Simulation summary

1. Ba2GeSb2 (space group C2/m, no. 12): r2SCAN+rVV10 real part ε1 of the complex permittivity for 633 nm light 11, ε2 at 633 nm 15
2. Ca2Ir3PtGe4 (space group P-4m2, no. 115): DFT (r2SCAN) bare intraband plasma frequency ħω_p 3.80 eV, smallest principal value of unscreened ħω_p 2.34 eV, ħω of the lowest plasmon 18.27 eV, −ε′/ε″ (633 nm) 0.73, solar absorptivity of the opaque material 38 %, fraction of daylight transmitted by a 10-nm-thick film 35 %
3. LaTi(BO3)2 (space group P2_1/m, no. 11), temperature: 300: Boltzmann equation in r2SCAN+U mean relative phonon linewidth at 300 K (BTE, r2SCAN+U) 2.65 %, wave-like tunneling fraction of the lattice thermal conductivity at 300 K from the Boltzmann transport equation with r2SCAN+U 13.60 %
4. LiCa2NTe (space group P4/mmm): HSEsol calculated minimum direct band gap 1.301 eV
5. calcite-type vanadium borate: PBEsol+DMFT at 600 K magnetic-ion share of the DMFT DOS at the gap edge where that share is smaller (0 if gapless or if a wide band sets the gap) 90 %
6. non-crystalline Hf16.67Si16.67O66.67 (at.%), Y atom occupying a Hf site (Y_Hf), averaged over sites, EF − Ev = 0, μ(Y) = E(hcp Y) and μ(Hf) = E(hcp Hf) per atom: DFT (r2SCAN) (remark: the same calculation in HSE06 failed its lab check; a learned potential made the glass) defect formation energy (q = 0) 2.17 eV, defect formation energy (q = -1) 2.71 eV
7. BeSnAsP (space group I212121): GW (G0W0@r2SCAN) calculated energy gap 1.56 eV
8. Zn3Ga8 (space group Pm-3m): DFT (r2SCAN) formation energy per atom 0.06 eV per atom
9. YFeNiP2 (space group I-4m2, no. 119): DFT (r2SCAN) density of electronic states at εF 0.34 per eV per atom
10. Zn2Si2As3P (space group C2, no. 5), Eu atom occupying a Zn lattice site (Eu_Zn), optimal growth conditions for forming the defect: r2SCAN with HSE06 band edges defect formation enthalpy with the Fermi energy at midgap 2.27 eV
11. Pd6Sn2Ge (space group P-62m, no. 189): DFT (r2SCAN) single-crystal elastic constant C11 220 GPa, single-crystal elastic constant C12 132 GPa, single-crystal elastic constant C13 136 GPa, single-crystal elastic constant C33 152 GPa, single-crystal elastic constant C44 65.3 GPa
12. Rh3GaB (space group P63/mmc): DFT (r2SCAN) volume per atom 12.8 Å3/atom
13. Ag2CoF4 (space group Pbca): r2SCAN+U shifted to the HSE06 gap calculated absorption onset energy minus bandgap 0.95 eV, direct absorption edge (α = 10 μm⁻¹) 4.64 eV, absorption coefficient at 589 nm from direct transitions 0.00 per μm, maximum theoretical PV efficiency for a 0.5-micrometer-thick absorber (direct absorption only) 3.5 %
14. ScAgIn2 (space group P4/mmm, no. 123): DFT (r2SCAN) density of electronic states at εF 0.56 per eV per atom
15. FeAsP (space group Pmn21), temperature: 900, bands: hse06, carriers: holes, doping: 19: strained cells' levels (r2SCAN, without spin-orbit coupling) DP constant for holes 1.2 eV
16. KH3F4 (space group R-3c): DFT (r2SCAN) single-axis rms displacement u_rms (K, 298 K) 0.164 angstrom, single-axis rms displacement u_rms (H, 298 K) 0.199 angstrom, single-axis rms displacement u_rms (F, 298 K) 0.197 angstrom